Task: estimate the MACE-MPA-0 (machine-learned potential) result for ZnAsP in R3m, no. 160.
Answer: unit cell volume (hexagonal axes) 172.1 Å³, number of formula units Z 3 and volume per atom 19.12 Å³

Q: What does SevenNet-0 (machine-learned potential) give for Sc$_3$Au$_2$Ga$_4$ in C2/m, no. 12?
A: The unit cell volume (Z = 2) is 331.1 Å³.

Q: What does r2SCAN give for KYbS2 in P63/mmc?
A: The unit-cell volume (Z = 2) is 198.6 Å³ and the volume per atom is 24.83 Å³.

Task: estimate the LDA result for KAlSiO$_4$ in I$\bar{4}$, no. 82.
Answer: volume of the conventional unit cell 206.5 Å³, number of atoms in the cell 14 and volume per atom 14.75 Å³

Q: What does r2SCAN give for TlZnF$_6$ in R$\bar{3}$, no. 148?
A: The cell volume V (hexagonal axes, Z = 3) is 330.0 Å³ and the volume per atom is 13.75 Å³.

Q: What does r2SCAN+rVV10 give for NaBeSnF$_7$ in P2$_1$/c, no. 14?
A: The unit-cell volume is 652.4 Å³, the number of atoms in the cell is 40 and the volume per atom is 16.31 Å³.

Task: estimate the PBE result for SrMg$_2$SnH$_8$ in P$\bar{3}$m1, no. 164.
Answer: unit cell volume (Z = 1) 198.6 Å³

Task: estimate the PBEsol result for ZnSe in Fm-3m.
Answer: unit-cell volume 146.3 Å³ and number of atoms in the cell 8